| Formula | Symmetry | Case | Functional | Remark | Result | lab value |
|---|---|---|---|---|---|---|
| zirconium orthogermanate | I4₁/amd, No. 141 | (001) in-plane biaxial strain of +1% | PET-MAD-S 1.6 (machine-learned potential) | - | E_strain 2.502 meV per atom; average in-plane normal stress (+ tensile, − compressive) 3.334 GPa | - |
| CsCrV2O7 | P2/c | at 600 K | r²SCAN+U | - | phonon frequency below which 50% of the heat is carried 74 cm-1; phonon frequency below which 90% of the heat is carried 365 cm-1 | - |
| B₅P₂As₂Sb | Imm2, No. 44 | - | r2SCAN meta-GGA | - | m_h* (harmonic average over directions) 0.308 m_e | - |
| Ti2RuNi2Al5 | P4/mmm | (110) surface, 6.2 Å film | HSE06 hybrid DFT | - | calculated band gap 0.00 eV | - |
| Fe₅Ti₃ | P4/mmm, No. 123 | - | r2SCAN meta-GGA | - | avg. Bader charge (Ti) 1.20 e; avg. Bader charge (Fe) -0.72 e | - |
| BiLaO₄ | C2/c, No. 15 | - | r2SCAN meta-GGA | without LO-TO splitting | highest Γ-point phonon frequency 625 cm-1 | - |
| Sr₆As₃P | P2₁/c, No. 14 | - | HSE06 hybrid DFT | - | calculated band gap 1.41 eV | - |
| PbCa₄Te₅ | I4/mmm, No. 139 | +5.4% shear deformation between [100] and [001] | GGA-PBEsol | - | lowest optical-branch frequency at the BZ center (negative for an imaginary mode) 26.63 cm-1 | - |
| AgCa₂Ge₃ | Fmmm, No. 69 | - | r2SCAN meta-GGA | - | electron occupation of the 4d subshell per silver atom 9.8; occupied Ag 4d band center relative to the Fermi level -5.77 eV; electron occupation of the 4s subshell per germanium atom 1.5; occupied Ge 4s band center relative to the Fermi level -9.16 eV; electron occupation of the 4p subshell per germanium atom 3.4; occupied Ge 4p band center relative to the Fermi level -3.09 eV | - |
| manganese tetraphosphide(010) surface | Cc, No. 9 | terminated by 2 P, with P beneath | r2SCAN meta-GGA | - | offset of the empty surface band minimum below the bulk CBM 0.63 eV; direction-averaged surface stress (tensile positive) 0.4 N/m | - |
| strontium monofluorophosphate | P2₁/c, No. 14 | - | r2SCAN meta-GGA | - | electron effective mass at 2° from the normal to the bc plane 0.46 m_e; electron mass 2° off the c-axis 0.50 m_e; b-axis electron effective mass 0.53 m_e | - |
| CrBiCa₂O₆ | P2₁/m, No. 11 | T = 300 K | r²SCAN+U | - | median phonon MFP for thermal transport 35 nm; median group velocity v_g of the heat carriers 3.2 km s⁻¹; median relaxation time of heat-carrying phonons 8.1 ps | - |
| diindium trisulfide | Cm, No. 8 | - | r2SCAN meta-GGA | - | n for E ∥ (θ = 1° from z, φ = 180° from x) 2.467; refractive index n_a (E ∥ a) 2.675; refractive index for light polarized along the b axis 2.704 | In2S3 (γ, P-3m1): refractive index 2.84 (300 K, Sb-doped) |
| Mg₇MnO₁₄As₂ | P3, No. 143 | - | r²SCAN+U+rVV10 | - | incompressibility 117 GPa | - |
| Ti3SbN | Pm-3m | - | r2SCAN meta-GGA | - | modulus of elasticity in shear 73.3 GPa; Young modulus 190 GPa | - |
| MgLiAs | F4̄3m, No. 216 | - | HSE06 hybrid DFT | - | calculated smallest valence-to-conduction band separation at the same k-point 2.50 eV; calculated energy gap including spin-orbit interaction 1.84 eV; mass per unit volume 3.01 g/cm3; decomposition energy (negative if stable) -85 meV per atom | - |
| C4H5NO4Se | P-1 | +1.6% uniaxial strain along [010] | rVV10 | doubtful: a label or description may not fit the structure that was computed | mean lateral strain ε_lat -0.658 % | - |
| Zn₂Rh₂B | P4/mbm, No. 127 | - | r2SCAN meta-GGA | - | avg. Bader charge (Rh) -0.51 e; avg. Bader charge (Zn) 0.46 e; avg. Bader charge (B) 0.10 e | - |
| CdI2-type hafnium(IV) sulfide | - | +2% uniaxial deformation along [0001] | HSE06+D3 | - | calculated band gap 1.97 eV | unstrained HfS2 (P-3m1): band gap 1.96 eV |
| Co₂BaP₂ | I4/mmm, No. 139 | - | r²SCAN+rVV10 | - | modulus of elasticity in shear 56 GPa; Young modulus 140 GPa | - |
| Ga₂InMg₈ | P1̄, No. 2 | - | r2SCAN meta-GGA | - | elastic constant C44 20.5 GPa; elastic constant C55 21.4 GPa; elastic constant C66 18.9 GPa; elastic constant C14 2.0 GPa; elastic constant C15 2.3 GPa; elastic constant C16 -2.7 GPa | - |
| Co2RuTa4Se12 | C2/m | - | r²SCAN+rVV10 | - | DOS at E_F with SOC 0.24 per eV per atom | - |
| AlAg₂Ba | R3̄m, No. 166 | - | r2SCAN meta-GGA | - | Ba 5d contribution to N(E_F) in states per eV per Ba atom 0.63; Ag 4d contribution to N(E_F) in states per eV per Ag atom 0.068; Al 3p contribution to N(E_F) in states per eV per Al atom 0.88 | - |
| Ca2RuGaN | P4/mmm | - | r2SCAN meta-GGA | - | resistivity–mean free path product along the worst axis 21.0 ×10⁻¹⁶ Ω m² | - |